Within PBEsol+DMFT, Sc4RuCo [P4/mmm] (+1.5% biaxial strain in the (001) plane) is found to have a Sommerfeld constant of 18.864 mJ/(mol K²).